{"compound": "Sn4AsSe3", "space_group": "Pm-3m", "method": "r2SCAN", "total magnetic moment per atom [μ_B/atom]": 0.0}